r2SCAN run on Zn₆Au₅Mg (Immm, orthorhombic) finished: electronic density of states at the Fermi level N(EF) = 0.22 per eV per atom
r2SCAN run on ZnPd₃Ti (C2/m, monoclinic) finished: electronic density of states at the Fermi level N(EF) = 0.45 per eV per atom
r2SCAN run on Nb₅C₂ (C2/c, monoclinic) finished: electronic density of states at the Fermi level N(EF) = 0.55 per eV per atom
r2SCAN run on AlMo₂Sc (P4mm, tetragonal) finished: electronic density of states at the Fermi level N(EF) = 0.35 per eV per atom
r2SCAN run on half-Heusler PbAuDy finished: electronic density of states at the Fermi level N(EF) = 0.031 per eV per atom
r2SCAN run on CoNiCa₂N₂ (P4₂/mnm, tetragonal) finished: electronic density of states at the Fermi level N(EF) = 0.23 per eV per atom
r2SCAN run on InZr₆Mg (P4/mmm, tetragonal) finished: electronic density of states at the Fermi level N(EF) = 0.92 per eV per atom
r2SCAN run on Ga₂Au₄Zr₃ (C2/m, monoclinic) finished: electronic density of states at the Fermi level N(EF) = 0.41 per eV per atom
r2SCAN run on Sc5Rh3 (Cmmm) finished: electronic density of states at the Fermi level N(EF) = 0.34 per eV per atom
r2SCAN run on ScIrAu2 (P4/mmm) finished: electronic density of states at the Fermi level N(EF) = 0.17 per eV per atom
r2SCAN run on ZnZrMgSc (F4̄3m, cubic) finished: electronic density of states at the Fermi level N(EF) = 0.57 per eV per atom
r2SCAN run on Zr₂MnNa₃Se₆ (C2/m, monoclinic) finished: electronic density of states at the Fermi level N(EF) = 0.30 per eV per atom
r2SCAN run on GaPtTi (P6₃/mmc, hexagonal) finished: electronic density of states at the Fermi level N(EF) = 0.43 per eV per atom
r2SCAN run on Al₁₃Sr₇ (P3̄m1, trigonal) finished: electronic density of states at the Fermi level N(EF) = 0.43 per eV per atom
r2SCAN run on Ga₂AgPd₃ (P4/mmm, tetragonal) finished: electronic density of states at the Fermi level N(EF) = 0.29 per eV per atom
r2SCAN run on La6Rh2IrPt (R3) finished: electronic density of states at the Fermi level N(EF) = 0.67 per eV per atom